compound; space group; method; result
LuRbAsI; R3m; MACE-MPA-0 (machine-learned potential); "volume of the unit cell (hexagonal axes) 414.6 Å³; number of formula units Z 3"
greenockite (CdS); -; PET-MAD-S 1.6 (machine-learned potential); unit-cell volume (Z = 2) 101.4 Å³
Ga4PAs3; Cm; r2SCAN; "cell volume 356.5 Å³; number of formula units Z 2; volume per atom 22.28 Å³"
perovskite RhNdO3; Pnma; HSE06; "unit cell volume (Z = 4) 240.6 Å³; volume per atom 12.03 Å³"
Ba2BiBr (barium bismuth bromide); R-3m; PET-OMAD-S (machine-learned potential); "unit cell volume (hexagonal axes) 500.3 Å³; number of atoms in the cell 12"
ZB InAs; -; PBE; unit cell volume (Z = 4) 237.1 Å³
PtCu6 intermetallic; R-3; EAM (force field); "unit cell volume (hexagonal axes) 244.8 Å³; number of atoms in the cell 21"
LaAlO3 (lanthanum aluminum oxide); Imma; PET-OMAD-S (machine-learned potential); unit cell volume (Z = 4) 219.5 Å³
cubic CsPbCl3; Pm-3m; PET-OMAD-S (machine-learned potential); cell volume (Z = 1) 177.2 Å³
L21 VRu2Si; -; RPBE; "conventional cell volume 212.2 Å³; number of formula units Z 4; volume per atom 13.26 Å³"
C34H35N3O2; P1; r²SCAN+rVV10; "cell volume V 652.7 Å³; number of formula units Z 1; volume per atom 8.820 Å³"
alpha-WSi2; -; r2SCAN; "cell volume V 80.52 Å³; number of formula units Z 2; volume per atom 13.42 Å³"